First-principles data

DFT-PBEsol predicts that RbBi2 (Fd-3m) has a volume of the conventional unit cell (24 atoms) of 866.2 Å³. PET-OMat-S (machine-learned potential) predicts that rock-salt SiC (Fm-3m) has a volume of the conventional unit cell (Z = 4) of 66.92 Å³. MACE-MPA-0 (machine-learned potential) predicts that GePb3C3Sn (Pmm2) has a volume of the conventional unit cell (8 atoms) of 165.6 Å³. DFT-PBEsol gives trigonal CsScCdF6 (P312) a volume of the conventional unit cell of 181.5 Å³ and a number of formula units Z of 1. DFT-r2SCAN gives Al5N4Sb (R3m) a volume of the conventional unit cell (hexagonal axes) of 404.9 Å³ and a number of formula units Z of 3. DFT-PBEsol gives triclinic CoPt2Cu4 (P1) a volume of the conventional unit cell of 87.08 Å³ and a number of formula units Z of 1. r2SCAN+rVV10 gives KAg2OsCl8 (P-1) a volume of the conventional unit cell of 293.8 Å³, a number of formula units Z of 1 and a volume per atom of 24.48 Å³. TM gives MgIrLi2 (Fmmm) a volume of the conventional unit cell (Z = 4) of 226.0 Å³.